First-principles data

Crystal; Symmetry; Theory; Remark; Net magnetic moment [μB/formula unit]
Fe₃Co₂Pd; P3̄m1; optB86b-vdW; another spin order may be lower; 11.99